## CsPd2AuTe4 in Cmmm
DFT-PBE results
cell volume V: 633.4 Å³
number of formula units Z: 2

## wurtzite gallium monophosphide
DFT-r2SCAN results
cell volume V: 82.23 Å³
number of formula units Z: 2
volume per atom: 20.56 Å³